Task: estimate the r²SCAN+D3(BJ) result for NbPt2Se6 (C2/m).
Answer: cell volume V (Z = 2) 404.4 Å³

Task: estimate the BEEF-vdW result for NbCr3C4 (Pm-3m) (remark: doubtful).
Answer: unit cell volume (Z = 1) 76.95 Å³